Computed values

Calculations on rhodium zinc tin germanide (Rh4Zn2SnGe) (space group P4/mmm) with r2SCAN yield a Sn 5p orbital occupancy per atom of 2.9, a Sn 5p-band center vs. EF (occupied states) of -4.62 eV, a Ge 4s orbital occupancy per atom of 1.4, a Ge 4s-band center vs. EF (occupied states) of -10.08 eV, a Ge 4p orbital occupancy per atom of 2.9 and a Ge 4p-band center vs. EF (occupied states) of -4.82 eV.